Computed values

* La2FeCoSi2 in P-4m2, Au substituting for Co, 1 in 4: PBEsol cell length a 3.994 Å, lattice constant c 7.285 Å, doped-site bond distance d$_{avg}$, averaged over the 4 nearest neighbours 2.493 Å, relative change in volume per atom 1.592 %
* NiAgCu2 in I4/mmm: r²SCAN softest optical mode frequency at q = 0 (negative if unstable) 142.1 cm-1
* K2MgTe2 in Ibam: r²SCAN+rVV10 density 3.22 g/cc, decomposition energy ΔE$_{d}$ (compound minus competing phases) -24 meV/atom, cohesive energy E$_{c}$ 2.97 eV atom⁻¹
* Si(BO$_{3}$)Cl in R3: optB86b-vdW exfoliation energy 12.5 meV/Å²